Computed values

The neutral V_Zn defect in Zn3Mg4 in R-3 (periodic cell with 28 atoms) was studied in r2SCAN, where its largest displacement of a host atom equals 0.231 angstrom.
The neutral La_i defect in Cu2Pt2La3Ge4 in Immm (periodic cell with 33 atoms) was studied in r2SCAN, where its largest displacement of a host atom equals 1.171 angstrom.